First-principles data

crystal & symmetry & method & remark & net moment per formula unit [μB] \\
\hline
As1 K3 Li1 Na2 P17 & P1 & HSE06 hybrid DFT & - & 0.00 \\
Co1 Mg1 O2 & P4/m & r2SCAN+U & - & 0.00 \\
H2 Mg4 Mo2 N10 W3 & Cmcm & r2SCAN+rVV10 & - & 0.00 \\
half-Heusler PdMnSb & F-43m & DFT (PBE) & - & 4.07 \\
Ca1 Se1 Sr1 Te1 & P6$_{3}$mc & r2SCAN+rVV10 & - & 0.00 \\
CrBr$_{3}$ (chromium tribromide) & R$\bar{3}$ & optB86b-vdW & - & 3.0 \\
Ca1 K2 O12 P4 & I$\bar{4}$ & r2SCAN meta-GGA & - & 0.00 \\
O4 Si1 V2 & Fd$\bar{3}$m & r2SCAN meta-GGA & - & 0.00 \\
Cu1 F6 Pd2 & Pbca & r2SCAN meta-GGA & - & 0.00 \\
C1 Mg2 Na1 Zr2 & P$\bar{3}$m1 & r2SCAN meta-GGA & - & 0.00 \\
Cu2 Pt1 Rh1 & Fm$\bar{3}$m & DFT-LDA & another spin order may be lower & 0.56 \\
Ba3 Fe3 N5 & P$\bar{1}$ & r2SCAN meta-GGA & - & 0.00 \\
NaBiF4 & P4/mmm & r2SCAN meta-GGA & - & 0.00 \\
Co6 Ni1 Pd1 Pt1 & Cm & DFT (PBEsol) & another spin order may be lower & 11.50 \\
Fe1 La1 O6 Ru2 & R3 & OFR2 & doubtful; another spin order may be lower & 3.0 \\
PuSb (plutonium monoantimonide) & P4/mmm & r2SCAN meta-GGA & other calculations of this phase find no net moment & 5.74 \\
As1 Ga2 Li1 Se2 & I$\bar{4}$m2 & r2SCAN+rVV10 & - & 0.00 \\
Mn3 Te4 & R$\bar{3}$m & rev-vdW-DF2+SOC & another spin order may be lower & 12.50 \\
spinel zinc thiochromite & - & r2SCAN+D4 & - & 6.00 \\
Au2 Ti1 & I4/mmm & r2SCAN meta-GGA & - & 0.00 \\
Rb2VPAs & Immm & DFT (PBE) & another spin order may be lower & 2.02 \\
Eu$_{3}$S$_{4}$ (europium(II,III) sulfide) & I$\bar{4}$3d & r2SCAN+D4 & - & 19.00 \\
FeOs2RuAl8 & Pm & r2SCAN+rVV10 & another spin order may be lower & 1.28 \\
Ga1 Li3 Mn1 O4 & P$\bar{4}$2c & r2SCAN meta-GGA & - & 0.00 \\